formula  symmetry  system  theory  remark  result
BrCl  Cmcm  -  r2SCAN+rVV10 and r2SCAN  -  Fröhlich α (electrons) 7.08; Fröhlich α (holes) 8.85; average LO phonon energy 17 meV
MgBe4S2Se3  Imm2  -  PET-MAD-S 1.6 (machine-learned potential)  -  E_f -1.10 eV per atom
epsilon-FeSi-type nickel monosilicide  -  Cu at the Si position (Cu_Si), site fraction 1/16  mBEEF  -  density of states within about 0.4 eV of the Fermi energy 0.299 states/eV per atom
YAgSi (yttrium silver silicide)  P-62m  -  rev-vdW-DF2  -  V/N 20.0 A^3/atom
yttrium titanium oxysulfide (Y2Ti2O5S2)  I4/mmm  -  DFT (r2SCAN)  -  magnetization M 0.00 Bohr magnetons per atom
NaSbBr2F4  P42/m  -  DFT (r2SCAN)  -  energy above the ground-state hull 25 meV per atom; cohesion energy 3.29 eV per atom; crystallographic density D_x 3.66 g/cc; formation energy with SOC -2.062 eV per atom
Mg8Pt2Cu  Immm  -  DFT (r2SCAN)  -  plasma energy ħω_p 5.60 eV; RMS Fermi velocity 8.18 ×10⁵ m/s; resistivity–mean free path product (ρλ) 13.5 ×10⁻¹⁶ Ω m²; minimum plasma frequency 4.58 eV; ħω_p (max) 6.33 eV; ρλ along the most favorable axis 11.3 ×10⁻¹⁶ Ω m²
Tc5Si3 (technetium silicide)  I4/mcm  (112) face  DFT-PBEsol  -  electron work function 4.79 eV
Co5Li intermetallic  P4/mmm  -  DFT (r2SCAN)  without LO-TO splitting  highest Γ-point phonon frequency 397 cm-1
magnesium hafnate (MgHfO3)  R-3  at a temperature of 600 K  DFT (r2SCAN)  -  lattice thermal conductivity along the a axis 4.3 W m-1 K-1; lattice thermal conductivity κ_l in the b direction 4.3 W m-1 K-1; c-axis phonon thermal conductivity k_ph 4.2 W m-1 K-1
CuScSnSe2S  Cmcm  -  DFT (r2SCAN)  -  energy above the ground-state hull 61 meV per atom; cohesion energy 4.22 eV per atom; crystallographic density D_x 5.53 g/cc; formation energy with SOC -1.020 eV per atom
ordered CdSe0.2S0.8  R3m  -  HSE06+D3  -  V/N 25.1 A^3/atom
Y5GaSe4 (yttrium gallium selenide)  I4/m  -  DFT (r2SCAN)  -  compression modulus 75 GPa
TaPt4S7Se3  P3m1  -  vdW-DF  doubtful: it includes the strain energy of another functional's geometry  E_f -0.43 eV per atom
CsBe2Cl5 (cesium beryllium chloride)  C2  -  r2SCAN+rVV10  -  V/N 24.3 A^3/atom
Ca3Fe3SbSi2O14  P321  121Sb Mössbauer spectrum  DFT (r2SCAN)  -  Sb IS vs. InSb 8.01 mm/s; e²qQ for Sb 1.51 mm/s; electric field gradient V_zz at Sb -3.44 ×10²¹ V/m²; η_Q(Sb) 0.04